Computed values

r2SCAN+rVV10 gives lanthanum ditelluride (LaTe₂) [P4/nmm] a states at the Fermi level of 0.19 per eV per atom.
r2SCAN predicts that CrB-type yttrium monosilicide [Cmcm] has a states at the Fermi level of 0.48 per eV per atom.
r2SCAN+rVV10 predicts that La2SeS [Pmmn] has a states at the Fermi level of 0.59 per eV per atom.
r2SCAN predicts that Zr5Sb4 [P63/mcm] has a states at the Fermi level of 0.70 per eV per atom.
r2SCAN gives Ta2V3Fe [R-3m] a states at the Fermi level of 0.79 per eV per atom.
r2SCAN predicts that AlMg₂La₃ [P4/mmm] has a states at the Fermi level of 0.82 per eV per atom.
r2SCAN gives Al₂AgCo [P4/mmm] a states at the Fermi level of 0.22 per eV per atom.
r2SCAN gives RhOsLaB₂ [F222] a states at the Fermi level of 0.25 per eV per atom.
r2SCAN gives ZnGa3 [P4/mmm] a states at the Fermi level of 0.37 per eV per atom.
r2SCAN gives Cr2NiIr2 [C2/m] a states at the Fermi level of 0.74 per eV per atom.
r2SCAN predicts that Sn₄Au₃RhSr₂ [P4̄m2] has a states at the Fermi level of 0.50 per eV per atom.
r2SCAN predicts that RuGd₂Li [Fm3̄m] has a states at the Fermi level of 0.47 per eV per atom.
r2SCAN predicts that Ni2GeSi [Pmn21] has a states at the Fermi level of 0.27 per eV per atom.
r2SCAN gives SnNi₃Se₄ [C2] a states at the Fermi level of 0.34 per eV per atom.
r2SCAN predicts that Ir₄RuNi [Pmmm] has a states at the Fermi level of 0.98 per eV per atom.
r2SCAN gives PtMo₅Nb₆ [Immm] a states at the Fermi level of 0.47 per eV per atom.